formula & space group & case & method & result \\
\hline
C$_{14}$H$_{18}$Cu$_{2}$N$_{2}$O$_{14}$ & P$\bar{1}$, No. 2 & (0 1 $\bar{1}$)-oriented surface, top layer H (out of HO), then HO, 2 H, 2 H, O (out of HO) and H & r²SCAN+rVV10 & surface energy 0.2 J/m2 \\
Y$_{2}$CuAl$_{3}$ & R$\bar{3}$m, No. 166 & spin-orbit: if heavy & r²SCAN with the coupling to phonons & Sommerfeld coefficient γ in r2SCAN, with any correction for spin-orbit coupling 10.85 mJ/(mol K²) \\
Li$_{3}$RaP$_{2}$ & C2/m, No. 12 & - & DFT-r2SCAN & energy above hull 5 meV/atom; cohesive energy 3.05 eV/atom; density 4.16 g/cm³; formation energy with spin-orbit coupling -0.894 eV/atom \\
Ag₂CdGeSeS₃ & Cm, #8 & - & DFT-HSE06 & computed band gap 1.4 eV \\
Rb$_{3}$Cu$_{2}$NiCl$_{9}$ & P$\bar{3}$m1, No. 164 & - & r²SCAN+U & states at the Fermi level per eV per atom of its element (Cu 3d) 0.45; states at the Fermi level per eV per atom of its element (Ni 3d) 0.079; states at the Fermi level per eV per atom of its element (Cl 3p) 0.15 \\
Ba$_{3}$In$_{3}$Ga & C2/m, No. 12 & - & DFT-r2SCAN & formation energy -0.6 eV/atom \\
ordered In$_{0.5}$Ga$_{0.5}$As$_{0.5}$Sb$_{0.5}$ & Cc, No. 9 & - & PET-OMAD-S (machine-learned potential) & formation energy -0.2 eV/atom \\
SbTeSe$_{3}$ & P2$_{1}$/m, No. 11 & - & r²SCAN+rVV10 & band centre from the Fermi level (filled shells, Te 5p) -4.21 eV; electrons per atom (filled shells, Se 4p) 4.4; band centre from the Fermi level (filled shells, Se 4p) -3.04 eV \\
SrCd5 & F-43m & - & DFT-PBEsol & density of states within about 0.2 eV of the Fermi level 0.417 states/eV per atom; elastic constant C11 33.57 GPa; elastic constant C12 49.22 GPa; elastic constant C44 10.57 GPa \\
CH6N6O & P21/c & - & r²SCAN+rVV10 & electron density of states mass 12 m_e; effective density of conduction states at 300 K 1e+21 per cm³; distance to the next conduction band 0.00 eV; hole mass 8.4 m_e; hole density of states mass 6.3 m_e; effective density of valence states at 300 K 3.9e+20 per cm³ \\
TaIrAl2 & P4/mmm & - & DFT-r2SCAN & colour CIELAB (L*) 79; colour CIELAB (a*) 2; colour CIELAB (b*) 1; colour CIELAB (C*) 2 \\
Ba$_{2}$GeTe$_{2}$Se$_{2}$ & P2$_{1}$/m, No. 11 & barium vacancy, site 2e at 0.23 0.25 0.56 & DD-RSH-CAM & transition level above valence band (0/-2) 0.64 eV; transition level below conduction band (0/-2) 1.29 eV \\
WAlS$_{4}$ & Cmmm, No. 65 & +5.4% shear strain between [100] and [001] & MACE-MPA-0 (machine-learned potential) & energy relative to the unstrained cell 9.661 meV/atom; shear stress 2.985 GPa \\
Ag$_{2}$CdSiSe$_{2}$S$_{2}$ & C2, No. 5 & silver vacancy & r²SCAN with HSE06 band edges & transition level above valence band (0/-1) 0.15 eV; transition level below conduction band (0/-1) 1.57 eV \\
β-MoSi2 & P6222 & Se substituting for Mo, 1 in 9 & DFT-HSE06 & computed gap between filled and empty levels 0.000 eV \\
MnNiRuGe & F$\bar{4}$3m, No. 216 & - & r²SCAN + SOC & orbital moments (spins along a, Mn) 0.017 μB; orbital moments (spins along a, Ni) 0.033 μB; orbital moments (spins along a, Ru) -0.026 μB \\